Simulation summary

r²SCAN+U+rVV10 predicts that CuFe2O2F4 [#136] has a shear modulus of 55 GPa and a Young's modulus of 149 GPa.
DFT-r2SCAN gives Y8As4PS3 [R-3m] a shear modulus of 60.3 GPa, a Young's modulus of 147 GPa, a Poisson ratio of 0.22, a density of 5.11 g/cm³, a hydrostatic bulk modulus of 88.0 GPa and a universal anisotropy index of 0.55.
DFT-r2SCAN predicts that LiCu3 [#139] has a shear modulus of 43 GPa and a Young's modulus of 114 GPa.
DFT-r2SCAN predicts that Ir2In2B [Immm] has a shear modulus of 68.9 GPa, a Young's modulus of 181 GPa, a Poisson ratio of 0.32, a density of 13 g/cm³, a hydrostatic bulk modulus of 164 GPa and a universal anisotropy index of 0.56.
DFT-r2SCAN gives CaPdO3 [#182] a shear modulus of 48.1 GPa, a Young's modulus of 126 GPa, a Poisson ratio of 0.31, a density of 4.77 g/cm³, a hydrostatic bulk modulus of 103 GPa and a universal anisotropy index of 1.0.
DFT-r2SCAN gives Hf2ZrC2 [R-3m] a shear modulus of 71 GPa and a Young's modulus of 186 GPa.
DFT-r2SCAN predicts that GaP2 [#36] has a shear modulus of 17 GPa and a Young's modulus of 44 GPa.
r²SCAN+rVV10 gives Y4Sb3P [#65] a shear modulus of 45.3 GPa, a Young's modulus of 112 GPa, a Poisson ratio of 0.24, a density of 5.62 g/cm³, a hydrostatic bulk modulus of 71.0 GPa and a universal anisotropy index of 0.90.
DFT-r2SCAN predicts that Sr2Mg3Si4 [#12] has a shear modulus of 39.8 GPa, a Young's modulus of 96.4 GPa, a Poisson ratio of 0.21, a density of 2.93 g/cm³, a hydrostatic bulk modulus of 55.6 GPa and a universal anisotropy index of 0.06.
r²SCAN+rVV10 predicts that Ba5Cd2Sb4O2 [C2/m] has a shear modulus of 24.7 GPa, a Young's modulus of 62.5 GPa, a Poisson ratio of 0.27, a density of 6.20 g/cm³, a hydrostatic bulk modulus of 43.0 GPa and a universal anisotropy index of 1.1.
DFT-r2SCAN predicts that CaCuScTe2S [#63] has a shear modulus of 32.5 GPa, a Young's modulus of 81.4 GPa, a Poisson ratio of 0.25, a density of 5.11 g/cm³, a hydrostatic bulk modulus of 55.0 GPa and a universal anisotropy index of 0.18.
DFT-r2SCAN gives AgTeO2(NO3) [#60] a shear modulus of 14.9 GPa, a Young's modulus of 40.9 GPa, a Poisson ratio of 0.37, a density of 5.22 g/cm³, a hydrostatic bulk modulus of 47.9 GPa and a universal anisotropy index of 3.7.
DFT-r2SCAN predicts that Rh3InSnS2 [#166] has a shear modulus of 64.3 GPa, a Young's modulus of 163 GPa, a Poisson ratio of 0.27, a density of 8.09 g/cm³, a hydrostatic bulk modulus of 117 GPa and a universal anisotropy index of 0.27.
DFT-r2SCAN gives V6AlGe [Pm-3] a shear modulus of 56 GPa and a Young's modulus of 153 GPa.
DFT-r2SCAN gives RbH2PO4·H2O [#14] a shear modulus of 12.8 GPa, a Young's modulus of 31.8 GPa, a Poisson ratio of 0.24, a density of 2.62 g/cm³, a hydrostatic bulk modulus of 20.4 GPa and a universal anisotropy index of 0.98.
DFT-r2SCAN gives SrF2 [P4/nmm] a shear modulus of 29 GPa and a Young's modulus of 76 GPa. In experiments on SrF2 (Fm-3m), the shear modulus is 34.5 GPa and the Young's modulus is 89.8 GPa (260 K, Hill average of single-crystal elastic constants).
DFT-r2SCAN gives Sr3CuRhO6 [#15] a shear modulus of 56.8 GPa, a Young's modulus of 145 GPa, a Poisson ratio of 0.28, a density of 5.82 g/cm³, a hydrostatic bulk modulus of 109 GPa and a universal anisotropy index of 0.25.
DFT-r2SCAN predicts that PdSnAs [#14] has a shear modulus of 39.7 GPa, a Young's modulus of 105 GPa, a Poisson ratio of 0.32, a density of 8.11 g/cm³, a hydrostatic bulk modulus of 93.2 GPa and a universal anisotropy index of 3.1.
DFT-r2SCAN gives La2Rh2Ir3B4 [#69] a shear modulus of 106 GPa, a Young's modulus of 272 GPa, a Poisson ratio of 0.28, a density of 11.6 g/cm³, a hydrostatic bulk modulus of 207 GPa and a universal anisotropy index of 0.15.
DFT-r2SCAN predicts that Sc4O4S3 [#38] has a shear modulus of 50.1 GPa, a Young's modulus of 132 GPa, a Poisson ratio of 0.31, a density of 3.63 g/cm³, a hydrostatic bulk modulus of 117 GPa and a universal anisotropy index of 2.3.
DFT-r2SCAN gives Cs2S5O16 [P21] a shear modulus of 5.9 GPa, a Young's modulus of 15.4 GPa, a Poisson ratio of 0.31, a density of 2.96 g/cm³, a hydrostatic bulk modulus of 13.5 GPa and a universal anisotropy index of 0.46.
DFT-r2SCAN gives KZn(HPO4)(H2PO4)·H2O [P-1] a shear modulus of 12.5 GPa, a Young's modulus of 32.7 GPa, a Poisson ratio of 0.31, a density of 2.59 g/cm³, a hydrostatic bulk modulus of 26.9 GPa and a universal anisotropy index of 2.2.
DFT-r2SCAN predicts that Pt7Ge2Sb [I4/mmm] has a shear modulus of 52.5 GPa, a Young's modulus of 145 GPa, a Poisson ratio of 0.38, a density of 16.3 g/cm³, a hydrostatic bulk modulus of 198 GPa and a universal anisotropy index of 1.0.
DFT-r2SCAN gives MnRuIrSi [#216] a shear modulus of 121 GPa, a Young's modulus of 315 GPa, a Poisson ratio of 0.30, a density of 12 g/cm³, a hydrostatic bulk modulus of 261 GPa and a universal anisotropy index of 0.01.